Simulation summary

At the r²SCAN level, BiLiSe2 in I41/amd, tetragonal shows a high-frequency dielectric constant of 21.80.
According to GGA-PBE, CuBaGaF6 in P312 has an average volume per atom of 16.6 Å^3/atom.